When BaBi2O6 (P-31m) is measured, the optical gap is 2.6 eV (diffuse reflectance). Within G₀W₀@r2SCAN, BaBi2O6 in P-31m (start: r²SCAN) is found to have a lowest direct QP gap from one-shot GW starting from r2SCAN of 3.40 eV and an energy of the minimum direct gap above E_g in r²SCAN-based G₀W₀ of 0.06 eV.